With r²SCAN, we obtain for CrB-type ScSi (spin-unpolarized) a density of 3.35 g cm⁻³, an atomisation energy per atom of 5.22 eV atom⁻¹ and a density of states at the Fermi level of 0.486 per eV per atom. Experimentally, ScSi (CrB type, Cmcm) has a density of 3.36 g/cm³.